First-principles data

crystal & symmetry & theory & modulus of rigidity (G) [GPa] & tensile modulus [GPa] \\
\hline
Eu1 In1 N1 & P4/nmm & DFT-r2SCAN & 45 & 113 \\